barium iridium oxide (Ba₂IrO₅) in Pnma; r2SCAN; phonon entropy at 50 K: 23.2 J/(mol K); phonon entropy at 100 K: 68.8 J/(mol K); phonon entropy at 200 K: 146.4 J/(mol K); phonon entropy at 298 K: 207.2 J/(mol K); phonon entropy at 600 K: 331.2 J/(mol K); phonon entropy at 1000 K: 429.6 J/(mol K)
GeTeSe in C2/m; r2SCAN+rVV10; phonon entropy at 50 K: 25.8 J/(mol K); phonon entropy at 100 K: 56.7 J/(mol K); phonon entropy at 200 K: 99.9 J/(mol K); phonon entropy at 298 K: 127.8 J/(mol K); phonon entropy at 600 K: 178.8 J/(mol K); phonon entropy at 1000 K: 216.9 J/(mol K)
BaCo₂(PO₄)₂ in R3̄; r2SCAN+U; phonon entropy at 50 K: 18 J/(mol K); phonon entropy at 100 K: 62 J/(mol K); phonon entropy at 200 K: 156 J/(mol K); phonon entropy at 298 K: 237 J/(mol K); phonon entropy at 600 K: 416 J/(mol K); phonon entropy at 1000 K: 568 J/(mol K)
AgHg₂BS₄ in Pmn2₁; r2SCAN; phonon entropy at 50 K: 67.2 J/(mol K); phonon entropy at 100 K: 128.0 J/(mol K); phonon entropy at 200 K: 219.2 J/(mol K); phonon entropy at 298 K: 284.8 J/(mol K); phonon entropy at 600 K: 414.4 J/(mol K); phonon entropy at 1000 K: 513.6 J/(mol K)
titanium manganese iridium silicide (TiMnIrSi) in F4̄3m; r2SCAN; phonon entropy at 50 K: 4.0 J/(mol K); phonon entropy at 100 K: 20.8 J/(mol K); phonon entropy at 200 K: 61.6 J/(mol K); phonon entropy at 298 K: 94.4 J/(mol K); phonon entropy at 600 K: 159.6 J/(mol K); phonon entropy at 1000 K: 209.2 J/(mol K)
aluminum niobate (AlNbO₄) in P2/c; r2SCAN; phonon entropy at 50 K: 2.4 J/(mol K); phonon entropy at 100 K: 13.8 J/(mol K); phonon entropy at 200 K: 49.2 J/(mol K); phonon entropy at 298 K: 85.2 J/(mol K); phonon entropy at 600 K: 170.4 J/(mol K); phonon entropy at 1000 K: 242.4 J/(mol K)
zinc indium fluoride (ZnInF₅) in C2/c; r2SCAN; phonon entropy at 50 K: 17.5 J/(mol K); phonon entropy at 100 K: 57.4 J/(mol K); phonon entropy at 200 K: 131.6 J/(mol K); phonon entropy at 298 K: 188.3 J/(mol K); phonon entropy at 600 K: 300.3 J/(mol K); phonon entropy at 1000 K: 387.1 J/(mol K)
ThSnI6 in P-31c; r2SCAN+rVV10; phonon entropy at 50 K: 124.8 J/(mol K); phonon entropy at 100 K: 237.6 J/(mol K); phonon entropy at 200 K: 368.0 J/(mol K); phonon entropy at 298 K: 446.4 J/(mol K); phonon entropy at 600 K: 584.8 J/(mol K); phonon entropy at 1000 K: 686.4 J/(mol K)
ilmenite CdSnO3 in R-3; r2SCAN; phonon entropy at 50 K: 9.0 J/(mol K); phonon entropy at 100 K: 30.0 J/(mol K); phonon entropy at 200 K: 72.5 J/(mol K); phonon entropy at 298 K: 108.0 J/(mol K); phonon entropy at 600 K: 184.5 J/(mol K); phonon entropy at 1000 K: 245.5 J/(mol K)
vanadium molybdenum sulfide (V₄MoS₈) in P6₃/mmc; r2SCAN; phonon entropy at 50 K: 10 J/(mol K); phonon entropy at 100 K: 56 J/(mol K); phonon entropy at 200 K: 176 J/(mol K); phonon entropy at 298 K: 278 J/(mol K); phonon entropy at 600 K: 485 J/(mol K); phonon entropy at 1000 K: 646 J/(mol K)
Li3AlF6 in Pna21; r2SCAN; phonon entropy at 50 K: 7 J/(mol K); phonon entropy at 100 K: 35 J/(mol K); phonon entropy at 200 K: 111 J/(mol K); phonon entropy at 298 K: 180 J/(mol K); phonon entropy at 600 K: 332 J/(mol K); phonon entropy at 1000 K: 454 J/(mol K) [experiment: standard entropy 44.9 cal/(mol K) (298 K)]
Sr-hardystonite (strontium zinc silicate) (Sr2ZnSi2O7); r2SCAN; phonon entropy at 50 K: 18 J/(mol K); phonon entropy at 100 K: 65 J/(mol K); phonon entropy at 200 K: 158 J/(mol K); phonon entropy at 298 K: 236 J/(mol K); phonon entropy at 600 K: 406 J/(mol K); phonon entropy at 1000 K: 548 J/(mol K)
lead(IV) sulfide (PbS₂) in I4/mcm; r2SCAN; phonon entropy at 50 K: 25.2 J/(mol K); phonon entropy at 100 K: 55.2 J/(mol K); phonon entropy at 200 K: 96.6 J/(mol K); phonon entropy at 298 K: 123.6 J/(mol K); phonon entropy at 600 K: 174.0 J/(mol K); phonon entropy at 1000 K: 211.8 J/(mol K)
CsUO₃Cl in P2₁/m; r2SCAN; phonon entropy at 50 K: 34.2 J/(mol K); phonon entropy at 100 K: 79.8 J/(mol K); phonon entropy at 200 K: 148.2 J/(mol K); phonon entropy at 298 K: 196.2 J/(mol K); phonon entropy at 600 K: 291.0 J/(mol K); phonon entropy at 1000 K: 364.8 J/(mol K)
lanthanum palladium oxide (La₂Pd₂O₅) in P4₂/m; r2SCAN; phonon entropy at 50 K: 14.4 J/(mol K); phonon entropy at 100 K: 54.0 J/(mol K); phonon entropy at 200 K: 135.0 J/(mol K); phonon entropy at 298 K: 202.5 J/(mol K); phonon entropy at 600 K: 342.9 J/(mol K); phonon entropy at 1000 K: 453.6 J/(mol K)
CsHBrCl in Ima2; r2SCAN+rVV10; phonon entropy at 50 K: 42.8 J/(mol K); phonon entropy at 100 K: 83.6 J/(mol K); phonon entropy at 200 K: 132.0 J/(mol K); phonon entropy at 298 K: 163.2 J/(mol K); phonon entropy at 600 K: 223.6 J/(mol K); phonon entropy at 1000 K: 271.6 J/(mol K)
Ba3Ir2O9 in R-3c; r2SCAN; phonon entropy at 50 K: 42 J/(mol K); phonon entropy at 100 K: 116 J/(mol K); phonon entropy at 200 K: 248 J/(mol K); phonon entropy at 298 K: 350 J/(mol K); phonon entropy at 600 K: 566 J/(mol K); phonon entropy at 1000 K: 736 J/(mol K)
strontium copper oxide (SrCu₂O₂) in I4₁/amd; r2SCAN; phonon entropy at 50 K: 18.5 J/(mol K); phonon entropy at 100 K: 54.5 J/(mol K); phonon entropy at 200 K: 110.5 J/(mol K); phonon entropy at 298 K: 150.5 J/(mol K); phonon entropy at 600 K: 230.0 J/(mol K); phonon entropy at 1000 K: 292.0 J/(mol K)
Ba₆TeS₄ in Cmcm; r2SCAN+rVV10; phonon entropy at 50 K: 79 J/(mol K); phonon entropy at 100 K: 199 J/(mol K); phonon entropy at 200 K: 364 J/(mol K); phonon entropy at 298 K: 468 J/(mol K); phonon entropy at 600 K: 657 J/(mol K); phonon entropy at 1000 K: 795 J/(mol K)
BaZnP2O7 in P-1; r2SCAN; phonon entropy at 50 K: 20 J/(mol K); phonon entropy at 100 K: 63 J/(mol K); phonon entropy at 200 K: 144 J/(mol K); phonon entropy at 298 K: 210 J/(mol K); phonon entropy at 600 K: 360 J/(mol K); phonon entropy at 1000 K: 487 J/(mol K)
chromium tin selenide (CrSnSe₃) in P2₁/m; r2SCAN+rVV10; phonon entropy at 50 K: 22.5 J/(mol K); phonon entropy at 100 K: 67.0 J/(mol K); phonon entropy at 200 K: 137.0 J/(mol K); phonon entropy at 298 K: 183.0 J/(mol K); phonon entropy at 600 K: 268.0 J/(mol K); phonon entropy at 1000 K: 331.5 J/(mol K)
Cs₂Li₂SiO₄ in P1̄; r2SCAN; phonon entropy at 50 K: 31.5 J/(mol K); phonon entropy at 100 K: 76.5 J/(mol K); phonon entropy at 200 K: 152.1 J/(mol K); phonon entropy at 298 K: 213.3 J/(mol K); phonon entropy at 600 K: 346.5 J/(mol K); phonon entropy at 1000 K: 454.5 J/(mol K)
Pb₂As₃O₆Br in P2₁/m; r2SCAN; phonon entropy at 50 K: 62 J/(mol K); phonon entropy at 100 K: 144 J/(mol K); phonon entropy at 200 K: 269 J/(mol K); phonon entropy at 298 K: 360 J/(mol K); phonon entropy at 600 K: 547 J/(mol K); phonon entropy at 1000 K: 695 J/(mol K)
manganese vanadium fluoride (Mn₂VF₆) in P4₂/mnm; r2SCAN+U; phonon entropy at 50 K: 15.3 J/(mol K); phonon entropy at 100 K: 59.4 J/(mol K); phonon entropy at 200 K: 152.1 J/(mol K); phonon entropy at 298 K: 224.1 J/(mol K); phonon entropy at 600 K: 369.0 J/(mol K); phonon entropy at 1000 K: 481.5 J/(mol K)